Computed values

TlNO2 (space group P3121); DFT-r2SCAN (remark: signs depend on the cell's orientation); piezoelectric strain constant d11 -6.9 pC/N; piezoelectric strain constant d14 7.3 pC/N
GeSi2C2 (space group #160); DFT (LDA) (remark: doubtful: it includes the strain energy of another functional's geometry); enthalpy of formation 0.17 eV per atom